First-principles data

According to the study of doping limits (r2SCAN, against HSE06's band edges), K2Zn2O3 (P21/c) has a p-type pinning energy relative to the VBM of 0.23 eV and an n-type doping limit below the CBM of -0.32 eV.

At the the study of doping limits (r2SCAN+rVV10, against HSE06's band edges) level, CuRhSnS4 (P4122, tetragonal) shows a p-type pinning energy relative to the VBM of -0.09 eV and an n-type doping limit below the CBM of 0.20 eV.

According to the study of doping limits (r2SCAN+rVV10, against HSE06's band edges), CuHgInTe3 (C2221) has a p-type pinning energy relative to the VBM of -0.05 eV and an n-type doping limit below the CBM of 0.20 eV.